1. Mg$_{3}$HgPo$_{4}$ (I$\bar{4}$2m): DFT-HSE06 calculated least direct gap 1.03 eV
2. PbSnO$_{4}$ (P2$_{1}$2$_{1}$2): DFT-HSE06 calculated least direct gap 1.55 eV, density 8.55 g/cm³